Computed values

Within PBEsol, GaBAs2 (P-4m2, tetragonal) is found to have a unit cell volume of 71.33 Å³ and a number of atoms in the cell of 4. Within r2SCAN+rVV10, PtBa5Se4 (I4/m, tetragonal) is found to have a unit cell volume (Z = 2) of 706.4 Å³ and a volume per atom of 35.32 Å³.